Simulation summary

DFT (r2SCAN) run on Ag3HgVO4 (P1) finished: unit cell volume (Z = 1) = 138.3 Å³